DFT results

- Ca2SnO4(101) [Pbam]/GaP(110) [F-43m]: r2SCAN+rVV10 with HSE06 band edges VBM of the film relative to the substrate -2.20 eV, CBM of the film relative to the substrate 0.06 eV
- TaVMn2 (P4/mmm): r²SCAN NN V–Mn separation 2.52 Å, NN Ta–Mn separation 2.61 Å
- TaWS4 (No. 35): r2SCAN+rVV10 mean net atomic charge of Ta from Bader analysis 1.87 e, mean net atomic charge of W from Bader analysis 1.45 e, mean net atomic charge of S from Bader analysis -0.83 e
- Sr2ZnN2 (No. 139): r²SCAN energy above the convex hull 0.0 meV/atom, E_coh 3.65 eV per atom, calculated density 4.70 g/cm^3